crystal, symmetry, functional, remark, result
CCsN4O2, "P-1, #2", r²SCAN, -, mass density 3.16 g/cm^3; atomization energy per atom 4.32 eV/atom
LuYO3, P3m1, GGA-PBEsol, without LO-TO splitting, ω_max(Γ) 519 1/cm
C2MoTa, "P-3m1, #164", PET-OMAD-S (machine-learned potential), -, "C44 223.6 GPa; Poisson's ratio (Voigt–Reuss–Hill average) 0.237; longitudinal sound speed in the polycrystalline material 7.148 km/s; speed of sound (shear waves, polycrystal) 4.198 km/s; elastic Debye temperature θD 627.1 K"
Br2CoORb, "Pbcm, #57", r2SCAN+rVV10, -, formation energy per atom -1.32 eV/atom